When the scandium bismuth sulfide ScBiS2 in P1 is calculated with DFT (PBEsol), the frequency of the lowest Γ-point optical mode (negative values denote imaginary frequencies) is 38.35 cm^-1.
When As on Se's site in AgGaP2Se6 in P-31c is calculated with HSE06 hybrid DFT, the ε(0/-1) − E_v is 0.81 eV and the E_c − ε(0/-1) is 0.55 eV.
When the tri-α-PbO2-type zinc tantalate (001) surface (top layer 2 O, then O) is calculated with r2SCAN meta-GGA, the mean of the two principal surface stresses (tension positive) is -1.8 N/m.
We ran r2SCAN meta-GGA on Ti3Se4 in P63/m (remark: doubtful: it includes the strain energy of another functional's geometry) and found that its formation energy from the elements is -1.4 eV atom⁻¹.